Computed values

Ga₅Cu₆Ba₃ (Immm, #71) by DFT (r2SCAN) => average net Bader charge per Ba atom 1.13 e, average net Bader charge per Cu atom -0.32 e, average net Bader charge per Ga atom -0.30 e
Sc₂SrBa₂O₆ (I4/mmm, #139), negative charge carriers (e⁻) by r2SCAN+SOC => Seebeck coefficient S at T = 300 K and doping concentration 1e+18 cm⁻³ -565 uV/K, Seebeck coefficient S at T = 300 K and doping concentration 1e+19 cm⁻³ -367 uV/K, Seebeck coefficient S at T = 300 K and doping concentration 1e+20 cm⁻³ -170 uV/K, Seebeck coefficient S at T = 300 K and doping concentration 1e+21 cm⁻³ -27 uV/K